crystal; symmetry; functional; ΔH_mix relative to CsCaCl₃ (P4/mbm) and CsCaBr₃ (P4/mbm) [meV per atom]
Br2 Ca1 Cl1 Cs1; Cmmm; PBEsol+D3(BJ); -0.907